Computed values

Sc2V2GeSi (space group P4mm), Sb-on-Ge substitution, sublattice concentration 1/4
functional: SevenNet-l3i5 (machine-learned potential)
substitution energy: 0.24 eV

Zr3AlC2 MAX phase, In-on-Zr substitution (6-fold site), sublattice concentration 1/18
functional: HSE06
substitution energy: 5.69 eV

ordered Sn0.125Ge0.75Si0.125 (space group P3m1), Bi-on-Ge substitution (site 8 of 12), sublattice concentration 1/36
functional: optB88-vdW
remark: doubtful: it includes the strain energy of another functional's geometry
substitution energy: 1.06 eV

antimonselite (diantimony triselenide), Cl-on-Se substitution (3-fold site), sublattice concentration 1/24
functional: r²SCAN+D3(BJ)
substitution energy: -0.21 eV

Ta3B2 (space group P4/mbm), Hf substituting for Ta (12-fold site), 1 in 24
functional: LDA
remark: doubtful: it includes the strain energy of another functional's geometry
substitution energy: 0.70 eV

Ba2SnBiO6 (space group Fm-3m), Zr-on-Sn substitution, sublattice concentration 1/4
functional: r²SCAN-L
remark: doubtful: it includes the strain energy of another functional's geometry
substitution energy: -5.07 eV

SrMgPdGe2 (space group I-4m2), Ag-on-Pd substitution, sublattice concentration 1/5
functional: GGA-PBEsol
substitution energy: 0.64 eV

SrRh6As4 (space group P-6m2), Si-on-As substitution (9-fold site), sublattice concentration 1/12
functional: GGA-PBEsol
substitution energy: -1.29 eV

SrAcO2I (space group I4mm), Br substituting for I, 1 in 5
functional: HSE06
remark: doubtful: it includes the strain energy of another functional's geometry
substitution energy: -0.35 eV

MgBe2Te3 (space group Cc), B-on-Be substitution (site 1 of 2), sublattice concentration 1/12
functional: PET-OMat-S (machine-learned potential)
substitution energy: 2.76 eV

Th3P4-type La3Te4, I-on-Te substitution, sublattice concentration 1/16
functional: HSE06
substitution energy: 0.96 eV

Sc3AsS2 (space group P-3m1), Sb-on-As substitution, sublattice concentration 1/4
functional: r²SCAN
substitution energy: 1.57 eV

Li2BeSiTe4 (space group I-4), Mg-on-Be substitution, sublattice concentration 1/4
functional: r²SCAN
substitution energy: -1.04 eV

ordered Sn0.3125Ge0.375Si0.3125 (space group P1), Al-on-Ge substitution (site 5 of 6), sublattice concentration 1/12
functional: r²SCAN+SOC
remark: doubtful: it includes the strain energy of another functional's geometry
substitution energy: 0.02 eV

La2TaNbO8 (space group C2), N-on-O substitution (site 1 of 4), sublattice concentration 1/16
functional: SCAN
remark: doubtful: it includes the strain energy of another functional's geometry
substitution energy: 5.27 eV

zinc-blende indium monophosphide, Hf-on-In substitution, sublattice concentration 1/16
functional: HSE06
remark: doubtful: it includes the strain energy of another functional's geometry
substitution energy: 0.43 eV

In6GaSb7 (space group C2/m), Hg-on-In substitution (site 1 of 3), sublattice concentration 1/18
functional: GGA-PBEsol
substitution energy: 0.21 eV

Mg14InSn (space group P4/mmm), Cd-on-Mg substitution (site 2 of 5), sublattice concentration 1/28
functional: r²SCAN+SOC
remark: doubtful: it includes the strain energy of another functional's geometry
substitution energy: -0.29 eV

Sc4InAlN6 (space group Pmm2), Pb-on-In substitution, sublattice concentration 1/4
functional: r²SCAN+rVV10
substitution energy: 2.97 eV

Hf10VSnSb4 (space group C2), P substituting for Sb, 1 in 8
functional: BEEF-vdW
substitution energy: -0.75 eV

SrAuAg2 (space group R3m), Pd substituting for Ag (10-fold site), 1 in 16
functional: GGA-PBEsol
substitution energy: -0.30 eV

TiWP2 (space group P-3m1), Mo-on-W substitution, sublattice concentration 1/9
functional: GAM
remark: doubtful: it relaxed to a cell whose proportions differ from the given one's by over 8%
substitution energy: -0.35 eV

MgCu2SiS3Se (space group Cm), O-on-S substitution (site 1 of 2), sublattice concentration 1/15
functional: GGA-PBEsol
remark: doubtful: it relaxed to a cell whose proportions differ from the given one's by over 8%
substitution energy: -1.72 eV

In2Ga2P3As (space group Pm), Pb-on-In substitution (site 1 of 4), sublattice concentration 1/8
functional: r²SCAN
substitution energy: 1.71 eV